Simulation summary

Within r2SCAN+rVV10, ScSiSe3 (R-3) is found to have a volume of the conventional unit cell (hexagonal axes, Z = 6) of 729.0 Å³.
Pb₂SiN₄ (Imma) was studied in DFT (PBEsol), where its conventional cell volume (Z = 4) equals 360.0 Å³.